Calculations on hexagonal PrPdCd (#189) with r²SCAN yield a superconducting energy gap in the absence of 4f moments of 0.12 meV, a London magnetic penetration depth with 4f moments neglected of 71 nm, a superconducting ξ with 4f magnetism excluded of 460 nm, an electronic specific heat coefficient γ including electron-phonon enhancement of 7.4 mJ/(K² mol of formula units), an electronic density of states N(EF) for both spin directions of 0.69 per eV per atom and a plasma frequency of 3.4 eV.